Calculated properties

We ran r2SCAN+U on Mn5(HPO4)2(PO4)2·4H2O (C2/c) and found that its 44 component of the elastic stiffness tensor in Voigt notation is 48.4 GPa, its 55 component of the elastic stiffness tensor in Voigt notation is 39.7 GPa, its 66 component of the elastic stiffness tensor in Voigt notation is 37.1 GPa, its 15 component of the elastic stiffness tensor in Voigt notation is 10.8 GPa, its 25 component of the elastic stiffness tensor in Voigt notation is -7.6 GPa and its 35 component of the elastic stiffness tensor in Voigt notation is 4.1 GPa.
When the (001) surface of Ti4Zn2O (C2/m) is calculated with PBEsol, the work function φ is 4.13 eV.